DFT results

Compound & Symmetry & Functional & Remark & Result \\
\hline
palladium silver antimonide (Pd₁₄AgSb) & #139 & DFT-r2SCAN & - & unit cell volume (32 atoms) 490.2 Å³ \\
Zr2Al3Si & P63/mmc & DFT-r2SCAN & - & unit cell volume (Z = 2) 203.0 Å³; volume per atom 16.92 Å³ \\
cesium tungsten oxide (CsW₈O₂₄) & #115 & DFT-r2SCAN & - & unit cell volume (Z = 1) 541.5 Å³; volume per atom 16.41 Å³ \\
ZrCu4Cd & F-43m & DFT-PBE & - & unit cell volume 354.0 Å³; number of formula units Z 4 \\
In₄PAsSb₂ & #160 & DFT-PBEsol & - & unit cell volume (hexagonal axes) 734.1 Å³; number of formula units Z 3; volume per atom 30.59 Å³ \\
molybdenum niobium sulfide (MoNbS₄) & #59 & rVV10 & - & unit cell volume 231.6 Å³; number of formula units Z 2 \\
Co-Sn compound CoSn & #63 & DFT (LDA) & - & unit cell volume 128.2 Å³; number of atoms in the cell 8; volume per atom 16.03 Å³ \\
barium lead titanium oxide (BaPbTi₂O₆) & #38 & DFT-r2SCAN & - & unit cell volume (20 atoms) 256.2 Å³; volume per atom 12.81 Å³ \\
Co-Pt-Cu compound CoPtCu₁₂ & #148 & DFT-PBEsol & not the ground state & unit cell volume (hexagonal axes, 42 atoms) 485.7 Å³ \\
indium hafnium tin oxide (In₄Hf₂SnO₁₂) & #1 & DFT-PBEsol & - & unit cell volume (19 atoms) 232.2 Å³ \\
CsTlCl3 & Fm-3m & DFT-PBE & - & unit cell volume (40 atoms) 1458 Å³ \\
Sc-Zr-Ta-V compound ScZrTaV & #25 & DFT-PBE & - & unit cell volume 76.93 Å³; number of atoms in the cell 4 \\
Li2TlCl3 & Immm & BEEF-vdW & - & unit cell volume 282.9 Å³; number of atoms in the cell 12 \\
Ca-La-Y compound CaLaY & #107 & DFT-r2SCAN & - & unit cell volume (Z = 2) 229.4 Å³ \\
rubidium mercury oxide (Rb₄Hg₂O) & #12 & DFT-r2SCAN & - & unit cell volume 541.0 Å³; number of atoms in the cell 14 \\
Ti₈ON₇ & #225 & DFT-r2SCAN & - & unit cell volume (Z = 4) 610.6 Å³ \\
nickel silicide (Ni₃Si) & #221 & DFT-r2SCAN & - & unit cell volume (4 atoms) 41.52 Å³ \\
YSc2Rh3Ni6 & C2/m & DFT-PBEsol & - & unit cell volume 324.1 Å³; number of atoms in the cell 24 \\
Li2PdH6 & Fm-3m & DFT-r2SCAN & - & unit cell volume 296.9 Å³; number of formula units Z 4 \\
Ti₃Pd₃Si₂Ge & #174 & PET-MAD-S 1.6 (machine-learned potential) & - & unit cell volume (Z = 1) 134.7 Å³ \\
InHf₂GeTe₂ & #194 & DFT-r2SCAN & - & unit cell volume (Z = 2) 310.1 Å³ \\
B2 NiSi & Pm-3m & DFT-PBE & - & unit cell volume 22.82 Å³; number of formula units Z 1; volume per atom 11.41 Å³ \\
Cu2C5NH12Br3 & P-1 & r²SCAN+rVV10 & - & unit cell volume 513.4 Å³; number of atoms in the cell 46; volume per atom 11.16 Å³ \\
lanthanum germanide (LaGe₂) & #191 & DFT-PBE & - & unit cell volume 73.35 Å³; number of atoms in the cell 3 \\
Nb-V-Pd compound Nb₂VPd₁₂ & #87 & DFT-r2SCAN & - & unit cell volume (30 atoms) 450.9 Å³ \\
GaGeBi₂ & #160 & r²SCAN+rVV10 & - & unit cell volume (hexagonal axes) 1468 Å³; number of formula units Z 12 \\
strontium gold scandium selenide (SrAuScSe₃) & #11 & DFT-r2SCAN & - & unit cell volume (Z = 2) 290.4 Å³ \\
TiMoSi₄C₆ & #25 & DFT-PBEsol & - & unit cell volume (Z = 1) 133.6 Å³ \\
Fe-Pd-Co compound FePdCo₂ & #139 & EAM (force field) & - & unit cell volume 98.73 Å³; number of formula units Z 2; volume per atom 12.34 Å³ \\
Bi5Se8 & F-43m & r²SCAN+rVV10 & - & unit cell volume (52 atoms) 1718 Å³ \\
BaSr4Au2O8 & I4/mmm & DFT-r2SCAN & - & unit cell volume (Z = 2) 470.3 Å³; volume per atom 15.68 Å³ \\
mercury gallium telluride (HgGa₂Te₄) & #121 & DFT-PBEsol & - & unit cell volume (14 atoms) 434.1 Å³ \\